Calculated properties

1. Li2O2 (#12), substitutional N on the O site: HSE06 charge-state transition level (0/+1) referenced to the VBM 1.29 eV, charge-state transition level (0/+1) under the CBM 3.61 eV, charge-state transition level (-1/0) referenced to the VBM 3.82 eV, charge-state transition level (-1/0) under the CBM 1.09 eV